Computed values

[r2SCAN+U] La2CoIrO6 (space group P21/c): C46 = 1.4 GPa
[r2SCAN+U] BaVOF4 (space group Pca21): C44 = 17.2 GPa, C55 = 30.1 GPa, C66 = 29.4 GPa
[r2SCAN+rVV10] PtTeSe4 (space group C2/m): C44 = 22.1 GPa, C55 = 10.8 GPa, C66 = 9.0 GPa, C15 = -1.5 GPa, C25 = -1.3 GPa, C35 = -5.2 GPa
[r2SCAN+rVV10] Rb2Si2S5 (space group C2/c): C44 = 6.4 GPa, C55 = 7.9 GPa, C66 = 10.8 GPa, C15 = -4.5 GPa, C25 = -0.6 GPa, C35 = -4.9 GPa
[r2SCAN+rVV10] C26H26Cd2N4O10 (space group P-1): C11 = 29.7 GPa, C12 = 11.6 GPa, C13 = 17.4 GPa, C22 = 19.1 GPa, C23 = 14.5 GPa, C33 = 48.3 GPa
[DFT-r2SCAN] NbFeB3 (space group Cmcm): C11 = 448 GPa, C12 = 130 GPa, C13 = 141 GPa, C22 = 541 GPa, C23 = 88.8 GPa, C33 = 588 GPa
[DFT-r2SCAN] ZrWCr (space group Imma): C11 = 242 GPa, C12 = 122 GPa, C13 = 92.3 GPa, C22 = 328 GPa, C23 = 134 GPa, C33 = 197 GPa
[DFT-r2SCAN] Pd5AuBi4 (space group I4) (remark: elastically unstable): C11 = 140 GPa, C12 = 93.9 GPa, C13 = 85.5 GPa, C33 = 137 GPa, C44 = -8.4 GPa, C66 = 19.0 GPa
[r2SCAN+U] Ca2CrRuO6 (space group C2/m): C44 = 68.6 GPa, C55 = 117 GPa, C66 = 55.4 GPa, C15 = 7.0 GPa, C25 = -28.1 GPa, C35 = -16.7 GPa
[r2SCAN+U] Mg7Mn5O12 (space group P3m1): C11 = 301 GPa, C12 = 91.9 GPa, C13 = 87.7 GPa, C33 = 333 GPa, C44 = 89.2 GPa, C14 = -14.9 GPa
[DFT-r2SCAN] RhSnF6 (space group P-1): C45 = -1.5 GPa, C46 = 7.7 GPa, C56 = 19.4 GPa
[r2SCAN+rVV10] C7H8N2O3S (space group P-1): C44 = 9.6 GPa, C55 = 7.1 GPa, C66 = 9.4 GPa, C14 = 2.8 GPa, C15 = 2.3 GPa, C16 = -1.2 GPa
[DFT-r2SCAN] Y2Ni2Sb (space group P4/mbm): C11 = 153 GPa, C12 = 58.0 GPa, C13 = 64.7 GPa, C33 = 146 GPa, C44 = 34.4 GPa, C66 = 30.1 GPa
[r2SCAN+rVV10] SrCa2LaSe4 (space group P2/m): C44 = 48.0 GPa, C55 = 46.4 GPa, C66 = 36.9 GPa, C15 = -15.2 GPa, C25 = 16.6 GPa, C35 = 0.2 GPa
[r2SCAN+rVV10] Cu2HgSnSe4 (space group Pmn2_1): C44 = 16.6 GPa, C55 = 17.9 GPa, C66 = 19.2 GPa
[DFT-r2SCAN] ErBi2O4Br (space group P4/mmm): C11 = 178 GPa, C12 = 95.7 GPa, C13 = 33.3 GPa, C33 = 85.7 GPa, C44 = 28.1 GPa, C66 = 92.0 GPa
[r2SCAN+rVV10] Li2In2GeSe6 (space group Cc): C11 = 49.9 GPa, C12 = 21.4 GPa, C13 = 14.6 GPa, C22 = 38.8 GPa, C23 = 14.3 GPa, C33 = 59.2 GPa
[DFT-r2SCAN] TaNb2Sb (space group Ama2): C11 = 344 GPa, C12 = 107 GPa, C13 = 107 GPa, C22 = 302 GPa, C23 = 155 GPa, C33 = 302 GPa
[r2SCAN+rVV10] Sr3BiSe4 (space group I4/mmm): C11 = 111 GPa, C12 = 25.3 GPa, C13 = 12.6 GPa, C33 = 131 GPa, C44 = 15.0 GPa, C66 = 12.4 GPa
[DFT-r2SCAN] Ti6NS2 (space group C2/m): C44 = 117 GPa, C55 = 107 GPa, C66 = 117 GPa, C15 = 0.7 GPa, C25 = 9.8 GPa, C35 = -15.4 GPa
[r2SCAN+rVV10] PbSe3 (space group Pnma): C11 = 21.7 GPa, C12 = 25.1 GPa, C13 = 21.5 GPa, C22 = 78.7 GPa, C23 = 26.3 GPa, C33 = 42.6 GPa
[DFT-r2SCAN] ordered In0.5Al0.5O (space group R-3m): C11 = 339 GPa, C12 = 95.6 GPa, C13 = 45.5 GPa, C33 = 469 GPa, C44 = 59.7 GPa, C14 = 5.7 GPa
[DFT-r2SCAN] CuMg2Ta2O8 (space group C2/c) (remark: elastically unstable): C46 = 64.0 GPa
[DFT-r2SCAN] lacroixite (NaAl(PO4)F): C11 = 191 GPa, C12 = 69.5 GPa, C13 = 60.9 GPa, C22 = 314 GPa, C23 = 65.2 GPa, C33 = 212 GPa